- Li4Ta3NbO12 (R3): r²SCAN equilibrium volume at 300 K 10.69 Å^3/atom, crystal density (300 K) 6.64 g/cm³, static bulk modulus B0 129 GPa, K(T = 0 K) 122 GPa, K(T = 300 K) 119 GPa, Cp(300 K) 386 J/(mol K)